Simulation summary

According to r2SCAN, Hf₂ZrGeO₈ (I-42m, tetragonal) has a phonon free energy at 50 K of 72 meV/atom, a phonon free energy at 100 K of 71 meV/atom, a phonon free energy at 200 K of 62 meV/atom, a phonon free energy at 298 K of 47 meV/atom, a phonon free energy at 600 K of -35 meV/atom and a phonon free energy at 1000 K of -197 meV/atom.

At the r2SCAN with HSE06 band edges level, an O_F center in MgGaF₅ (C222₁, orthorhombic) (site 4a at 0.66 0 0) shows a photoluminescence linewidth at 300 K for recombination of a valence-band hole with the defect in charge state -1 of 0.83 eV.

At the r2SCAN+rVV10 level, MgWO₄ (magnesium tungsten oxide) (C2/c, monoclinic) (at 300 K) shows a lattice contribution to the thermal conductivity parallel to a of 6.8 W/mK, a phonon thermal conductivity along b of 1.7 W/mK and a c-axis lattice thermal conductivity of 7.7 W/mK.

At the r2SCAN+U level, CoRuF₆ (P1, triclinic) shows a Pugh's ductility index (B/G) of 2.19, a longitudinal sound velocity v_L of 4.78 km/s, a transverse speed of sound of 2.54 km/s, a v_m of 2.84 km/s, a θ_D of 369 K and a κ_min of 1.0 W/mK.

According to r2SCAN+rVV10, the (011) surface of BaTeS₃ (Pnma, orthorhombic) has an E_vac − E_VBM of 5.05 eV.

According to HSE06, LaNiB₃O₇ (Cmme, orthorhombic) has a high-frequency dielectric constant of 3.53, a refractive index n of 1.88, a linear birefringence of 0.021, a sub-bandgap reflectance of 0.093 and an electronic polarizability of 12.0 Å³ per formula unit.

At the r2SCAN level, a neutral V_Ge center in α-ThSi2-type lanthanum digermanide (Ge-rich) shows a ΔE_f without atomic relaxation of 0.36 eV.

According to r2SCAN shifted to the HSE06 gap, KMnP (P4/nmm, tetragonal) has a calculated offset of the absorption onset above the band gap of 0.03 eV, a direct absorption onset at α = 10 μm⁻¹ of 2.49 eV, a direct-transition absorption coefficient α(589 nm) of 1.9 per μm and an ideal solar cell efficiency η (thickness L = 0.5 μm, direct absorption) of 20.7 %.

At the r2SCAN level, Cd₂OS (P3m1, trigonal) shows an interband ε_2 at 0.5 eV of 1.9, an interband ε_2 at 0.75 eV of 1.4, an interband ε_2 at 1 eV of 1.5, an interband ε_2 at 1.25 eV of 1.6, an interband ε_2 at 1.5 eV of 1.5 and an interband ε_2 at 2 eV of 1.7.

According to r2SCAN+rVV10 with HSE06 band edges, a Nb_Zr center in 1T-zirconium diselenide has a N_unpaired (q = +1) of 0.00, a N_unpaired (q = 0) of 1 and a N_unpaired (q = -1) of 2.

According to r2SCAN+rVV10, CsCdAuSe₂ (Cmme, orthorhombic) has an energy offset between the first and second valence bands of 0.11 eV.

At the r2SCAN level, Sc₄ZrN₄ (I4/m, tetragonal) shows a C11 of 339 GPa, a C12 of 78.1 GPa, a C13 of 103 GPa, a C33 of 343 GPa, a C44 of 126 GPa and a C66 of 129 GPa.

According to r2SCAN, Nb2GaN (P63/mmc) has a V_zz at the Nb nucleus of 4.22 ×10²¹ V/m², an asymmetry parameter of the electric field gradient at Nb of 0.00, an abs(C_Q) for Nb of 32.7 MHz, a highest NQR transition frequency for Nb of 5.45 MHz, a V_zz at the Ga nucleus of -14.0 ×10²¹ V/m² and an asymmetry parameter of the electric field gradient at Ga of 0.00.

According to r2SCAN, KNaNb₂O₆ (sodium potassium niobate) (Pm, monoclinic) has a magnetization M of 0.00 μB/atom.

According to r2SCAN, Ti₃NiPt₂Ga₂Al (Amm2, orthorhombic) has an ω_p of 2.63 eV, a root-mean-square Fermi velocity of 4.22 ×10⁵ m/s, a ρ_0λ product of 33.0 ×10⁻¹⁶ Ω m², a lowest Drude plasma frequency of 0.66 eV, a largest principal plasma frequency of 4.46 eV and a product of bulk resistivity and mean free path (ρ_0λ) along the optimal axis of 11.8 ×10⁻¹⁶ Ω m².

At the r2SCAN level, Ta4CrFe3 (I4/mmm) (I4/mmm order with 50% unlike pairs) (remark: doubtful) shows an atomic volume of 14.3 Å³/atom.

At the r2SCAN level, half-Heusler NiZnSb shows a Ni 3d partial density of states at the Fermi level per eV per Ni atom of 0.38, a Zn 3d partial density of states at the Fermi level per eV per Zn atom of 0.014, a Sb 5s partial density of states at the Fermi level per eV per Sb atom of 0.036 and a Sb 5p partial density of states at the Fermi level per eV per Sb atom of 0.45.

According to r2SCAN, Mn₄ZnInC₂ (P-6m2, hexagonal) has a Mn 3d partial density of states at the Fermi level per eV per Mn atom of 0.42, a Zn 3d partial density of states at the Fermi level per eV per Zn atom of 0.008, an In 5s partial density of states at the Fermi level per eV per In atom of 0.023, an In 5p partial density of states at the Fermi level per eV per In atom of 0.11 and a C 2p partial density of states at the Fermi level per eV per C atom of 0.061.

At the r2SCAN+rVV10 level, VTc₂O₈ (C2/m, monoclinic) (remark: has imaginary modes; may be too low, without LO-TO splitting) shows a max. phonon frequency of 958 1/cm.

At the r2SCAN+U level, NdFe3(BO3)4 (R32) shows an rms vibrational amplitude of neodymium along a single axis at T = 298 K of 0.085 Å, an rms vibrational amplitude of iron along a single axis at T = 298 K of 0.069 Å, an rms vibrational amplitude of boron along a single axis at T = 298 K of 0.074 Å and an rms vibrational amplitude of oxygen along a single axis at T = 298 K of 0.093 Å.

At the HSE06 level, S vacancy in HgCd2S3 (Cmc21) (site 4a at 0 0.17 0.62) (remark: further charges may be stable) shows a (2+/0) thermodynamic transition level above the valence band edge of 1.00 eV and a (2+/0) thermodynamic transition level below the conduction band edge of 0.61 eV.

According to r2SCAN, CaMgIn₂ (Pnma, orthorhombic) has an atomic volume of 26.0 Å³/atom.

At the HSE06 level, CdScAu₂Si₂ (P-6m2, hexagonal) shows an atomic volume of 18.1 Å³/atom.

At the ωB97X level, Cd₅ZnSe₅Te (P3, trigonal) shows a calculated band-gap energy of 5.62 eV.

According to r2SCAN, NiIr2Zn8 (Immm) has a mean Ni Bader volume of 13.2 Å3, a mean Ir Bader volume of 20.2 Å3 and a mean Zn Bader volume of 12.3 Å3.

At the r2SCAN with HSE06 band edges level, Ta3B4 on AlN(10-10) (remark: this method failed its lab check) shows a barrier height Φ_Bn of 2.46 eV and a barrier height Φ_Bp of 3.14 eV.

At the r2SCAN level, Sc₂IrIn₈ (P4/mmm, tetragonal) (remark: metallic, and in good metals electrons carry most of the heat) shows a Pugh's ductility index (B/G) of 2.66, a longitudinal sound velocity v_L of 3.76 km/s, a transverse speed of sound of 1.88 km/s, a v_m of 2.11 km/s, a θ_D of 223 K and a κ_min of 0.53 W/mK.

At the r2SCAN with HSE06 band edges level, a Tiᵢ center in SrTiO₃ (strontium titanium oxide) (R-3c, rhombohedral) (remark: further charges may be stable; By its imaginary polar vibration the perfect crystal would distort at 0 K, and these numbers are for the undistorted form) shows a zero-phonon transition energy for hole capture by the q = +3 defect of 2.67 eV, a reorganisation energy λ for hole capture by a centre of charge +3 of 0.78 eV, a mean phonon energy ħω for hole capture at q = +3 of 61 meV, a lower bound on the HR factor for hole capture at charge +3 of 12.7, a classical activation energy for non-radiative capture of a hole by the defect with charge +3 of 1.15 eV and a vertical emission energy for radiative hole capture by the +3 state of 1.89 eV.

At the r2SCAN+rVV10 level, Y₆InSi₂Te₃ (C2/m, monoclinic) shows an absorption cross section per unit volume of a small sphere in water from 400 to 700 nm of 16 μm²/μm³ and an absorption cross section per unit volume of a small sphere in water from 700 to 1350 nm of 8.8 μm²/μm³.

At the r2SCAN level, PtSi (platinum silicide) (I4/mcm, tetragonal) (remark: metallic, and in good metals electrons carry most of the heat) shows a Wiedemann–Franz electronic thermal conductivity at 300 K of 37 W/mK, a Pugh's ductility index (B/G) of 3.32, a longitudinal sound velocity v_L of 4.50 km/s, a transverse speed of sound of 2.09 km/s, a v_m of 2.35 km/s, a θ_D of 259 K and a κ_min of 0.66 W/mK.

According to r2SCAN with HSE06 band edges, the α-Ga₂O₃(11-20)–NbRh interface (remark: this method failed its lab check) has a barrier height Φ_Bn of 0.75 eV and a barrier height Φ_Bp of 3.87 eV.

According to r2SCAN, Mn6FeRu (Cmmm) has an ω_p of 2.75 eV, a root-mean-square Fermi velocity of 3.41 ×10⁵ m/s, a ρ_0λ product of 25.1 ×10⁻¹⁶ Ω m², a lowest Drude plasma frequency of 2.20 eV, a largest principal plasma frequency of 3.33 eV and a product of bulk resistivity and mean free path (ρ_0λ) along the optimal axis of 18.0 ×10⁻¹⁶ Ω m².